First-principles data

Formula & Symmetry & Theory & Result \\
\hline
α-HgS & - & DFT (LDA) & volume of the unit cell 130.9 Å³; number of atoms in the cell 6; volume per atom 21.82 Å³ \\
MgAl & P4/mmm & DFT (r2SCAN) & unit cell volume (Z = 1) 37.52 Å³; volume per atom 18.76 Å³ \\
tetragonal Mg$_{5}$RhPd$_{5}$Bi & P4/nmm, #129 & DFT (r2SCAN) & unit cell volume 394.1 Å³; number of atoms in the cell 24; volume per atom 16.42 Å³ \\
half-Heusler ScNiBi & F$\bar{4}$3m, #216 & DFT (PBEsol) & unit cell volume (12 atoms) 234.5 Å³ \\
monoclinic TlCl$_{2}$Br & Cm, #8 & SevenNet-l3i5+D3(BJ) (machine-learned potential) & volume of the unit cell 480.2 Å³; number of formula units Z 4 \\
tetragonal KCdI$_{2}$Br & P4/mmm, #123 & SCAN & cell volume (Z = 1) 192.0 Å³ \\
orthorhombic Cu$_{2}$ZnGeSe$_{4}$ & Pmn2$_{1}$, #31 & DFT (r2SCAN) & conventional cell volume 348.6 Å³; number of atoms in the cell 16 \\
KAg3Se2 & C2/m & DFT (PBE) & unit cell volume (24 atoms) 596.9 Å³ \\
rhombohedral Pb$_{3}$Zn$_{2}$Se$_{2}$Te$_{3}$ & R3m, #160 & PET-OMat-S (machine-learned potential) & unit cell volume (hexagonal axes) 898.6 Å³; number of formula units Z 3 \\
orthorhombic Ti$_{3}$Ir & Immm, #71 & DFT (PBEsol) & unit-cell volume (8 atoms) 121.4 Å³ \\
orthorhombic MgCd$_{3}$Te$_{4}$ & Amm2, #38 & hybrid DFT (HSE06) & unit-cell volume (16 atoms) 558.4 Å³; volume per atom 34.90 Å³ \\
tetragonal Ce$_{4}$O$_{4}$I$_{3}$Cl & P4mm, #99 & r2SCAN+rVV10 & volume of the unit cell 285.8 Å³; number of formula units Z 1 \\
rhombohedral Mg$_{3}$Cd$_{2}$O$_{5}$ & R$\bar{3}$m, #166 & DFT (PBEsol) & cell volume (hexagonal axes) 324.6 Å³; number of formula units Z 3 \\
hexagonal Zr$_{2}$V$_{3}$Ru & P6$_{3}$/mmc, #194 & PET-OMAD-S (machine-learned potential) & volume of the conventional unit cell 191.5 Å³; number of atoms in the cell 12 \\
hexagonal PtAg$_{5}$ & P$\bar{6}$2m, #189 & DFT (r2SCAN) & volume of the unit cell (Z = 1) 101.5 Å³; volume per atom 16.92 Å³ \\
rhombohedral SbGaAs$_{2}$ & R3m, #160 & rSCAN & unit cell volume (hexagonal axes) 358.4 Å³; number of formula units Z 3 \\